{"formula": "monoclinic Nb15VN20", "sg": "No. 8", "xc": "DFT-LDA", "bulk modulus B [GPa]": 305}
{"formula": "orthorhombic Ba2ScAs2", "sg": "No. 72", "xc": "r2SCAN+rVV10", "bulk modulus B [GPa]": 42}
{"formula": "cubic Mg3Al", "sg": "No. 221", "xc": "DFT (r2SCAN)", "bulk modulus B [GPa]": 48}
{"formula": "hexagonal PrAuSn", "sg": "No. 186", "xc": "DFT (r2SCAN)", "bulk modulus B [GPa]": 80}
{"formula": "Fe2Pt5Ni3", "sg": "C2/m", "xc": "EAM (force field)", "bulk modulus B [GPa]": 212}
{"formula": "Ti7Re(CO3)16", "sg": "P-1", "xc": "DFT (r2SCAN)", "bulk modulus B [GPa]": 39}
{"formula": "CaRuIrAs2", "sg": "I-4m2", "xc": "DFT (r2SCAN)", "bulk modulus B [GPa]": 85}
{"formula": "rhombohedral HfTaW2", "sg": "No. 160", "xc": "DFT (r2SCAN)", "bulk modulus B [GPa]": 224}
{"formula": "orthorhombic SrY2O4", "sg": "No. 63", "xc": "DFT (r2SCAN)", "bulk modulus B [GPa]": 128}
{"formula": "Sr2CoN2", "sg": "C2/m", "xc": "DFT (r2SCAN)", "bulk modulus B [GPa]": 62}
{"formula": "orthorhombic Cs2ZrO3", "sg": "No. 63", "xc": "DFT (r2SCAN)", "bulk modulus B [GPa]": 47}
{"formula": "Cs2CdTiO4", "sg": "I-4", "xc": "hybrid DFT (HSE06)", "bulk modulus B [GPa]": 46}
{"formula": "trigonal RaMgSbH", "sg": "No. 156", "case": "fixed RaMgAsH cell", "xc": "DFT (PBEsol)", "bulk modulus B [GPa]": 59}
{"formula": "BaLaAg2", "sg": "Pmn21", "xc": "DFT (r2SCAN)", "bulk modulus B [GPa]": 36}
{"formula": "tetragonal Ga5P2AsSb2", "sg": "No. 119", "xc": "PET-OMAD-S+D3(BJ) (machine-learned potential)", "bulk modulus B [GPa]": 68}
{"formula": "thortveitite (Sc2Si2O7)", "xc": "DFT (r2SCAN)", "bulk modulus B [GPa]": 173}
{"formula": "orthorhombic Ca3AlAs3", "sg": "No. 64", "xc": "DFT (r2SCAN)", "bulk modulus B [GPa]": 52}
{"formula": "BaVO3", "sg": "Pm-3m", "xc": "DFT (r2SCAN)", "bulk modulus B [GPa]": 187}
{"formula": "tetragonal YNiZnGe2", "sg": "No. 119", "xc": "DFT (r2SCAN)", "bulk modulus B [GPa]": 111}
{"formula": "hexagonal LiFe6Ge6", "sg": "No. 191", "xc": "DFT (r2SCAN)", "bulk modulus B [GPa]": 125}
{"formula": "tetragonal AuPb3", "sg": "No. 121", "xc": "DFT (r2SCAN)", "bulk modulus B [GPa]": 54}
{"formula": "hexagonal Zr4InPN2", "sg": "No. 187", "xc": "DFT (r2SCAN)", "bulk modulus B [GPa]": 159}
{"formula": "tetragonal SnGe2SiO8", "sg": "No. 81", "xc": "DFT (r2SCAN)", "bulk modulus B [GPa]": 24}
{"formula": "monoclinic C10H16Cl4Se", "sg": "No. 15", "xc": "r2SCAN+rVV10", "bulk modulus B [GPa]": 13}
{"formula": "rhombohedral Ba3MoO6", "sg": "No. 148", "xc": "DFT (r2SCAN)", "bulk modulus B [GPa]": 87}
{"formula": "RbHf4N5", "sg": "P63mc", "xc": "DFT (r2SCAN)", "bulk modulus B [GPa]": 177}
{"formula": "Li4IrO4", "sg": "I4/m", "xc": "HISS", "remark": "not the ground state", "bulk modulus B [GPa]": 73}
{"formula": "hexagonal LiYbPb", "sg": "No. 187", "xc": "DFT (r2SCAN)", "bulk modulus B [GPa]": 39}
{"formula": "AgCu2PS4", "sg": "Pmn21", "xc": "DFT (r2SCAN)", "bulk modulus B [GPa]": 77}
{"formula": "Tb2Mg", "sg": "I4/mmm", "xc": "DFT (r2SCAN)", "bulk modulus B [GPa]": 38}
{"formula": "Ag4Ni3Sb2O10", "sg": "C2/m", "xc": "r2SCAN+U", "bulk modulus B [GPa]": 123}
{"formula": "Y2Pt2Al", "sg": "C2/c", "xc": "DFT (r2SCAN)", "bulk modulus B [GPa]": 115}